Simulation summary

| Crystal | Space group | Functional | Result |
|---|---|---|---|
| cubic perovskite barium ruthenium trioxide | Pm-3m | PBEsol | volume of the unit cell 63.08 Å³; number of formula units Z 1 |
| tetragonal Zn4HgS5 | I-4m2 | Stillinger-Weber (force field) | unit-cell volume 415.5 Å³; number of formula units Z 2 |
| Ni5SnSb | P4/mmm | SevenNet-0 (machine-learned potential) | unit cell volume (7 atoms) 100.1 Å³ |
| orthorhombic AgSe2NbO7 | Cmcm | LDA+U | cell volume 568.1 Å³; number of formula units Z 4; volume per atom 12.91 Å³ |
| tetragonal silicon(IV) sulfide (SiS2) | I-42d | r2SCAN | volume of the unit cell 2136 Å³; number of formula units Z 16 |
| Ca5Sc3 | Cmmm | PBEsol | unit cell volume (16 atoms) 515.1 Å³ |
| rhombohedral silicon hexaboride (SiB6) | R-3m | r2SCAN | unit cell volume (hexagonal axes) 388.5 Å³; number of atoms in the cell 42 |
| monoclinic MgTi5O10 | P21 | r2SCAN+U | cell volume V 371.5 Å³; number of atoms in the cell 32 |
| rhombohedral Zr5Si2C3 | R-3m | PET-MAD-S 1.6 (machine-learned potential) | cell volume (hexagonal axes) 470.6 Å³; number of formula units Z 3; volume per atom 15.69 Å³ |
| rucklidgeite (PbBi2Te4) | - | optB88-vdW | cell volume V (hexagonal axes, Z = 3) 773.5 Å³ |
| hexagonal ordered InGa0.5Al0.5Se3 | P-6m2 | PBE | volume of the conventional unit cell 254.4 Å³; number of atoms in the cell 10 |
| monoclinic TiPd6Al2 | C2/m | r2SCAN | unit cell volume 265.9 Å³; number of formula units Z 2 |
| tetragonal cadmium monoxide (CdO) | I4/m | HSE06 | unit cell volume 309.4 Å³; number of formula units Z 8; volume per atom 19.34 Å³ |
| tetragonal LaPtSn3 | I4mm | PBEsol | cell volume V (10 atoms) 251.8 Å³ |
| monoclinic KYAl8 | C2/m | LDA | cell volume V (20 atoms) 404.7 Å³ |
| tetragonal La4Pt3O8 | I4/mmm | r2SCAN | unit cell volume (30 atoms) 448.1 Å³; volume per atom 14.94 Å³ |